Simulation summary

- Li4LaCu3F12 (space group Im-3): hybrid DFT (HSE06) theoretical single-spin-channel band gap 6.98 eV
- L1₂-ordered Pt3Ag, +2% uniaxial strain along [110], other dimensions held: EAM (force field) lowest zone-center optical phonon frequency (negative if imaginary) 89.69 cm⁻¹